r2SCAN+SOC predicts that SrCu2O4 [I41/a] (remark: The undoped crystal's own electrons and holes change the coefficient by 10 μV/K or more up to 10¹⁸ per cm³ at 600 K and up to 10¹⁹ at 900 K, and the second set's often at heavier doping and lower temperature too. Those values, of which some even have their sign reversed, hang on the gap, and on giving electrons and holes the same relaxation time. r2SCAN usually makes a gap too narrow. HSE06 gives these bands a gap of 2.30 eV; The holes are so heavy that they may hop rather than move in bands, which the calculation assumes) has a undoped Seebeck coefficient (600 K) of -266 μV/K and a undoped Seebeck coefficient (900 K) of -141 μV/K.
r2SCAN+SOC gives Ba2Ca2BiAsO [I4mm] (remark: The undoped crystal's own electrons and holes change the coefficient by 10 μV/K or more up to 10¹⁹ per cm³ at 600 K and up to 10¹⁹ at 900 K, and the second set's often at heavier doping and lower temperature too. Those values hang on the gap, and on giving electrons and holes the same relaxation time. r2SCAN usually makes a gap too narrow. HSE06 gives these bands a gap of 0.39 eV) a undoped Seebeck coefficient (a, 900 K) of -2 μV/K, a undoped Seebeck coefficient (c, 300 K) of -300 μV/K, a undoped Seebeck coefficient (c, 600 K) of -259 μV/K and a undoped Seebeck coefficient (c, 900 K) of -212 μV/K.
HSE06+SOC gives Rh2TeO6 [P42/mnm] a undoped Seebeck coefficient (900 K) of -697 μV/K.
r2SCAN+SOC gives BaAg2TiSe3S [P1] (remark: The undoped crystal's own electrons and holes change the coefficient by 10 μV/K or more up to 10¹⁸ per cm³ at 900 K, and the second set's often at heavier doping and lower temperature too. Those values hang on the gap, and on giving electrons and holes the same relaxation time. r2SCAN usually makes a gap too narrow. HSE06 gives these bands a gap of 1.33 eV) a undoped Seebeck coefficient (600 K) of 378 μV/K and a undoped Seebeck coefficient (900 K) of 293 μV/K.
r2SCAN+SOC gives lautite (CuAsS) (remark: The undoped crystal's own electrons and holes change the coefficient by 10 μV/K or more up to 10¹⁹ per cm³ at 300 K, up to 10²⁰ at 600 K and up to 10²⁰ at 900 K, and the second set's often at heavier doping and lower temperature too. Those values, of which some even have their sign reversed, hang on the overlap, and on giving electrons and holes the same relaxation time. r2SCAN can close a real gap. HSE06 gives these bands a gap of 0.57 eV) a undoped Seebeck coefficient (a, 300 K) of -84 μV/K, a undoped Seebeck coefficient (a, 600 K) of 1 μV/K, a undoped Seebeck coefficient (a, 900 K) of 77 μV/K, a undoped Seebeck coefficient (b, 300 K) of -67 μV/K, a undoped Seebeck coefficient (b, 600 K) of -118 μV/K and a undoped Seebeck coefficient (b, 900 K) of -134 μV/K.
HSE06+SOC predicts that ScTaS4 [P2/m] has a undoped Seebeck coefficient (600 K) of -138 μV/K and a undoped Seebeck coefficient (900 K) of -90 μV/K.
HSE06+SOC predicts that ordered W0.5Mo0.5S2 [Amm2] has a undoped Seebeck coefficient (900 K) of -69 μV/K.
HSE06+SOC gives Ca4Ni3C5 [C2/m] a undoped Seebeck coefficient (third, 300 K) of -23 μV/K, a undoped Seebeck coefficient (third, 600 K) of -46 μV/K and a undoped Seebeck coefficient (third, 900 K) of -68 μV/K.
HSE06+SOC gives Hg3BeSe4 [I-42m] a undoped Seebeck coefficient (a, 600 K) of -490 μV/K, a undoped Seebeck coefficient (a, 900 K) of -326 μV/K, a undoped Seebeck coefficient (c, 600 K) of -459 μV/K and a undoped Seebeck coefficient (c, 900 K) of -296 μV/K.
HSE06+SOC gives Cu2InGaTe4 [I-4] a undoped Seebeck coefficient (a, 600 K) of -484 μV/K, a undoped Seebeck coefficient (a, 900 K) of -280 μV/K, a undoped Seebeck coefficient (c, 600 K) of -406 μV/K and a undoped Seebeck coefficient (c, 900 K) of -171 μV/K.
r2SCAN+SOC gives Ti2Pt2InBi [I-42d] (remark: The undoped crystal's own electrons and holes change the coefficient by 10 μV/K or more up to 10¹⁸ per cm³ at 600 K and up to 10¹⁹ at 900 K, and the second set's often at heavier doping and lower temperature too. Those values hang on the gap, and on giving electrons and holes the same relaxation time) a undoped Seebeck coefficient (600 K) of 219 μV/K and a undoped Seebeck coefficient (900 K) of 191 μV/K.
r2SCAN+SOC gives Sr3Al2P4 [C2/c] a undoped Seebeck coefficient (900 K) of 126 μV/K.
r2SCAN+SOC gives Ag2CdSiO4 [I-4] (remark: The undoped crystal's own electrons and holes change the coefficient by 10 μV/K or more up to 10¹⁸ per cm³ at 300 K, up to 10¹⁹ at 600 K and up to 10²⁰ at 900 K, and the second set's often at heavier doping and lower temperature too. Those values, of which some even have their sign reversed, hang on the gap, and on giving electrons and holes the same relaxation time. r2SCAN usually makes a gap too narrow. HSE06 gives these bands a gap of 1.24 eV) a undoped Seebeck coefficient (a, 300 K) of -215 μV/K, a undoped Seebeck coefficient (a, 600 K) of -136 μV/K, a undoped Seebeck coefficient (a, 900 K) of -124 μV/K, a undoped Seebeck coefficient (c, 300 K) of -382 μV/K, a undoped Seebeck coefficient (c, 600 K) of -238 μV/K and a undoped Seebeck coefficient (c, 900 K) of -195 μV/K.
HSE06+SOC predicts that Pb3SnTe4 [P4/mmm] has a undoped Seebeck coefficient (300 K) of -40 μV/K, a undoped Seebeck coefficient (600 K) of -32 μV/K and a undoped Seebeck coefficient (900 K) of -21 μV/K.
HSE06+SOC gives Hf2ZrN4 [Cmcm] a undoped Seebeck coefficient (600 K) of -183 μV/K and a undoped Seebeck coefficient (900 K) of -123 μV/K.
HSE06+SOC predicts that antifluorite Mg2Sn [Fm-3m] has a undoped Seebeck coefficient (300 K) of -48 μV/K, a undoped Seebeck coefficient (600 K) of -45 μV/K and a undoped Seebeck coefficient (900 K) of -50 μV/K.
HSE06+SOC gives Zn4InAs3 [R-3m] a undoped Seebeck coefficient (a, 600 K) of -18 μV/K, a undoped Seebeck coefficient (a, 900 K) of -26 μV/K, a undoped Seebeck coefficient (c, 300 K) of -4 μV/K, a undoped Seebeck coefficient (c, 600 K) of -8 μV/K and a undoped Seebeck coefficient (c, 900 K) of -11 μV/K.
HSE06+SOC predicts that BiCuSnS4 [Imma] has a undoped Seebeck coefficient (300 K) of -271 μV/K, a undoped Seebeck coefficient (600 K) of -146 μV/K and a undoped Seebeck coefficient (900 K) of -118 μV/K.
r2SCAN+SOC predicts that CaCuScTe2Se [Cmcm] (remark: The undoped crystal's own electrons and holes change the coefficient by 10 μV/K or more up to 10¹⁸ per cm³ at 600 K and up to 10¹⁹ at 900 K, and the second set's often at heavier doping and lower temperature too. Those values hang on the gap, and on giving electrons and holes the same relaxation time. r2SCAN usually makes a gap too narrow. HSE06 gives these bands a gap of 0.84 eV) has a undoped Seebeck coefficient (300 K) of 163 μV/K, a undoped Seebeck coefficient (600 K) of 64 μV/K and a undoped Seebeck coefficient (900 K) of 42 μV/K.
HSE06+SOC predicts that La2Te2S [Cmc21] has a undoped Seebeck coefficient (a, 900 K) of -587 μV/K, a undoped Seebeck coefficient (b, 900 K) of -642 μV/K and a undoped Seebeck coefficient (c, 900 K) of -295 μV/K.
HSE06+SOC gives InSnTe [R-3m] a undoped Seebeck coefficient (a, 300 K) of -275 μV/K, a undoped Seebeck coefficient (a, 600 K) of -116 μV/K, a undoped Seebeck coefficient (a, 900 K) of -89 μV/K, a undoped Seebeck coefficient (c, 300 K) of -60 μV/K, a undoped Seebeck coefficient (c, 600 K) of -87 μV/K and a undoped Seebeck coefficient (c, 900 K) of -91 μV/K.
HSE06+SOC predicts that LiCaSb [Pnma] has a undoped Seebeck coefficient (600 K) of 160 μV/K and a undoped Seebeck coefficient (900 K) of 84 μV/K.
HSE06+SOC predicts that ordered Cd0.5Zn0.5O [Pmn21] has a undoped Seebeck coefficient (a, 900 K) of -612 μV/K, a undoped Seebeck coefficient (b, 900 K) of -616 μV/K and a undoped Seebeck coefficient (c, 900 K) of -623 μV/K.
HSE predicts that HoP5 [P21/m] has a undoped Seebeck coefficient (300 K) of -258 μV/K, a undoped Seebeck coefficient (600 K) of -200 μV/K and a undoped Seebeck coefficient (900 K) of -184 μV/K.
HSE06+SOC gives Cu2HgSnTe3Se [Cm] a undoped Seebeck coefficient (third, 300 K) of -170 μV/K, a undoped Seebeck coefficient (third, 600 K) of -130 μV/K and a undoped Seebeck coefficient (third, 900 K) of -105 μV/K.
r2SCAN+SOC gives Ca2BiIrO8 [Cmmm] (remark: The undoped crystal's own electrons and holes change the coefficient by 10 μV/K or more up to 10¹⁹ per cm³ at 600 K and up to 10²⁰ at 900 K, and the second set's often at heavier doping and lower temperature too. Those values hang on the gap, and on giving electrons and holes the same relaxation time. r2SCAN usually makes a gap too narrow. HSE06 gives these bands a gap of 1.25 eV) a undoped Seebeck coefficient (c, 300 K) of 352 μV/K, a undoped Seebeck coefficient (c, 600 K) of 264 μV/K and a undoped Seebeck coefficient (c, 900 K) of 216 μV/K.
r2SCAN+SOC gives NaSmTe2 [R-3m] (remark: The undoped crystal's own electrons and holes change the coefficient by 10 μV/K or more up to 10¹⁸ per cm³ at 900 K, and the second set's often at heavier doping and lower temperature too. Those values hang on the gap, and on giving electrons and holes the same relaxation time. r2SCAN usually makes a gap too narrow. In the DFT code and without spin-orbit coupling, HSE06 gives these bands a gap of 1.72 eV) a undoped Seebeck coefficient (a, 600 K) of -84 μV/K, a undoped Seebeck coefficient (a, 900 K) of -113 μV/K, a undoped Seebeck coefficient (c, 600 K) of -386 μV/K and a undoped Seebeck coefficient (c, 900 K) of -222 μV/K.
HSE06+SOC gives pyrite-type PtBi2 a undoped Seebeck coefficient (300 K) of 7 μV/K, a undoped Seebeck coefficient (600 K) of 13 μV/K and a undoped Seebeck coefficient (900 K) of 9 μV/K.
HSE06+SOC predicts that ZrOsSi [Pnma] has a undoped Seebeck coefficient (c, 300 K) of 150 μV/K, a undoped Seebeck coefficient (c, 600 K) of 91 μV/K and a undoped Seebeck coefficient (c, 900 K) of 22 μV/K.
r2SCAN+SOC predicts that L12 TiPt3 (remark: The undoped crystal's own electrons and holes change the coefficient by 10 μV/K or more up to 10²¹ per cm³ at 300 K, up to 10²¹ at 600 K and up to 10²¹ at 900 K, and the second set's often at heavier doping and lower temperature too. Those values, of which some even have their sign reversed, hang on the overlap, and on giving electrons and holes the same relaxation time. HSE06 gives these bands no gap) has a undoped Seebeck coefficient (300 K) of -13 μV/K, a undoped Seebeck coefficient (600 K) of -22 μV/K and a undoped Seebeck coefficient (900 K) of -20 μV/K.
HSE06+SOC gives ordered ZnTe0.5S0.5 [P-4m2] a undoped Seebeck coefficient (900 K) of -458 μV/K.
HSE06+SOC predicts that half-Heusler HfRhBi has a undoped Seebeck coefficient (600 K) of -119 μV/K and a undoped Seebeck coefficient (900 K) of -51 μV/K.